DFT results

We ran r²SCAN+rVV10 on Ag2Bi2O3 (space group P2) and found that its unit cell volume (70 atoms) is 1232 Å³.
When Li6PO5Cl (space group F-43m) is calculated with DFT (PBEsol), the cell volume (Z = 4) is 553.3 Å³.
When YCd (space group Pm-3m, no. 221) is calculated with DFT (LDA), the volume of the conventional unit cell (Z = 1) is 48.17 Å³.
When Sc3Rh2Zn (space group P4/mmm, no. 123) is calculated with DFT (r2SCAN), the volume of the unit cell is 103.2 Å³ and the number of formula units Z is 1.
When Lu2CN2O2 (space group P-3m1, no. 164) is calculated with MACE-MPA-0 (machine-learned potential), the unit-cell volume (7 atoms) is 92.38 Å³ and the volume per atom is 13.20 Å³.
We ran HSE03 on Lu4Co2NiZn (space group R-3m) and found that its conventional cell volume (hexagonal axes) is 440.4 Å³ and its number of formula units Z is 3.
We ran r²SCAN+rVV10 on FeTaTe3 (space group P21/m) and found that its cell volume is 267.5 Å³ and its number of formula units Z is 2.
We ran rev-vdW-DF2 on cubic BaPbO3 and found that its unit-cell volume is 81.43 Å³, its number of formula units Z is 1 and its volume per atom is 16.29 Å³.